compound; method; unit cell volume (Z = 4) [Å³]
half-Heusler GaPtTa; PBEsol; 215.3